DFT results

C13H7Cl2N2O2 (space group P-1) by r2SCAN+rVV10 shifted to the HSE06 gap -> computed energy difference ΔE (absorption onset minus band gap) 0.06 eV, direct absorption onset at α = 10 μm⁻¹ 2.17 eV, optical absorption coefficient for vertical transitions at a wavelength of 589 nm 0.00 per μm, η_max of an ideal 0.5 μm thick solar cell (direct transitions only) 7.6 %
rhombohedral KInCr₂O₈ (space group No. 148) by r²SCAN -> EFG Vzz (K) 0.26 ×10²¹ V/m², potassium electric field gradient (EFG) asymmetry parameter 0.00, magnitude of the K quadrupole coupling constant 0.373 MHz, max. NQR freq. (K) 0.186 MHz, EFG Vzz (In) -0.76 ×10²¹ V/m², indium electric field gradient (EFG) asymmetry parameter 0.00